| compound | space group | method | remark | result |
|---|---|---|---|---|
| Ir3Zn | Cmmm | mBEEF | - | volume of the conventional unit cell 108.7 Å³; number of atoms in the cell 8 |
| SrMg2Y intermetallic | Fm-3m | LDA | - | volume of the conventional unit cell 465.8 Å³; number of formula units Z 4 |
| RuPtNi4Si6 | I-42m | PBEsol | - | volume of the conventional unit cell 320.4 Å³; number of atoms in the cell 24 |
| zirconium palladium nitride (Zr2PdN) | Cmcm | r2SCAN | - | volume of the conventional unit cell 247.4 Å³; number of atoms in the cell 16 |
| Ti2WCu intermetallic | P4/mmm | SCAN | - | volume of the conventional unit cell 59.63 Å³; number of formula units Z 1 |
| IrAl4 | R-3m | r2SCAN+rVV10 | - | volume of the conventional unit cell (hexagonal axes, 15 atoms) 227.8 Å³ |
| Na2BaSi2O6 | P21 | r2SCAN | - | volume of the conventional unit cell (Z = 2) 309.3 Å³; volume per atom 14.06 Å³ |
| Ti2CB | P-3m1 | SevenNet-0 (machine-learned potential) | - | volume of the conventional unit cell 130.4 Å³; number of formula units Z 3 |
| Ba3Pd3Zn3CdSi2 | Cm | HSE06 | - | volume of the conventional unit cell 599.7 Å³; number of atoms in the cell 24; volume per atom 24.99 Å³ |
| cubic dilithium sulfide | - | PBE | - | volume of the conventional unit cell (Z = 4) 185.7 Å³ |
| manganese gallium silicide (MnGaSi) | P4/nmm | SOGGA11 | - | volume of the conventional unit cell 78.55 Å³; number of formula units Z 2; volume per atom 13.09 Å³ |
| magnesium zinc selenide (MgZnSe2) | R-3m | WC | - | volume of the conventional unit cell (hexagonal axes, 12 atoms) 238.5 Å³; volume per atom 19.88 Å³ |
| scandium hafnium tin nitride (ScHfSnN) | P-6m2 | BEEF-vdW | - | volume of the conventional unit cell (8 atoms) 135.6 Å³ |
| Ta2Ru intermetallic | I4/mmm | HSE06 | - | volume of the conventional unit cell (6 atoms) 98.40 Å³ |
| Cd2SnO4 (dicadmium stannate) | C2/m | r2SCAN | - | volume of the conventional unit cell (Z = 2) 188.1 Å³; volume per atom 13.44 Å³ |
| BeI2 (beryllium diiodide) | I41/acd | revPBE+D3 | - | volume of the conventional unit cell (Z = 32) 2964 Å³ |
| Y3Ni3Cu intermetallic | Cmcm | r2SCAN | - | volume of the conventional unit cell (Z = 4) 516.3 Å³ |
| ScInN2 | P4/mmm | r2SCAN+rVV10 | - | volume of the conventional unit cell 48.18 Å³; number of formula units Z 1 |
| Li2MgSiS2Te2 | C2 | WC | - | volume of the conventional unit cell (16 atoms) 392.4 Å³; volume per atom 24.53 Å³ |
| NbRh3 | Pm-3m | HSEsol | - | volume of the conventional unit cell (4 atoms) 55.67 Å³ |
| Ta2RhPt | Cmmm | MACE-MPA-0 (machine-learned potential) | - | volume of the conventional unit cell 129.3 Å³; number of formula units Z 2; volume per atom 16.16 Å³ |
| Cu3AuInSn intermetallic | P3m1 | HSE06 | - | volume of the conventional unit cell 98.35 Å³; number of atoms in the cell 6 |
| AlB2-type ScB2 | P6/mmm | LDA | - | volume of the conventional unit cell 28.64 Å³; number of formula units Z 1 |
| GeSiN2 | P3m1 | PBE+D3(BJ) | - | volume of the conventional unit cell 52.73 Å³; number of formula units Z 1; volume per atom 13.18 Å³ |
| gold mercury lead telluride (Au2HgPbTe4) | I-42m | OFR2 | - | volume of the conventional unit cell (16 atoms) 534.5 Å³; volume per atom 33.41 Å³ |
| zinc-blende BeS | F-43m | WC | - | volume of the conventional unit cell 114.2 Å³; number of formula units Z 4 |
| indium gallium aluminum phosphide (InGa2Al2P5) | Imm2 | vdW-DF-cx | - | volume of the conventional unit cell (20 atoms) 435.7 Å³ |
| lithium manganese phosphide (Li7Mn3P5) | C2 | r2SCAN | - | volume of the conventional unit cell 490.5 Å³; number of formula units Z 2 |
| Y2Sc4InGaC2 | I4/mmm | HSEsol | - | volume of the conventional unit cell 389.7 Å³; number of atoms in the cell 20 |
| bismuth iron aluminum oxide (Bi2FeAlO6) | R3 | PBEsol | not the ground state | volume of the conventional unit cell (hexagonal axes) 354.2 Å³; number of formula units Z 3 |
| BaSrTi2O6 (BST 50/50) | P4mm | SevenNet-0 (machine-learned potential) | - | volume of the conventional unit cell 129.6 Å³; number of atoms in the cell 10 |
| ZrPtAl intermetallic | P-62m | PBEsol | - | volume of the conventional unit cell (9 atoms) 156.7 Å³ |